r2SCAN meta-GGA run on TaNb2Si2 [P4/mbm, no. 127], ε_biax = -0.8% in the (110) plane finished: strain along the (110) plane normal = 0.547 %